formula; symmetry; system; functional; result
ZnGeAsP; No. 9; substitutional Sb on the Ge site, growth conditions most conducive to defect formation; r2SCAN with HSE06 band edges; formation energy with the Fermi level at midgap 1.14 eV
cobalt uranium nitride (Co2UN2); No. 59; -; r2SCAN meta-GGA; "D_calc 10.52 g/cm³; energy above the convex hull of competing phases 157 meV per atom; cohesion energy 5.68 eV atom⁻¹; density of states at the Fermi level 0.71 per eV per atom"
scandium tin nitride (Sc7Sn3N2); No. 65; -; r2SCAN meta-GGA; "average volume of scandium atoms by Bader partitioning 11.9 Å3; average volume of tin atoms by Bader partitioning 37.0 Å3; average volume of nitrogen atoms by Bader partitioning 14.4 Å3"
Sc3Ni2Si2; Pbcm; -; r2SCAN meta-GGA; ρλ product along the least favorable axis 26.2 ×10⁻¹⁶ Ω m²